{"formula": "zirconium triselenide (ZrSe₃)", "sg": "Cmcm", "case": "-3% biaxial (010) strain at constant perpendicular cell length", "xc": "HSE06+D3(BJ)", "remark": "doubtful", "computed band gap [eV]": 0.40, "observed": "unstrained ZrSe3 (ZrSe3 type, P21/m): optical gap = 1.25 eV"}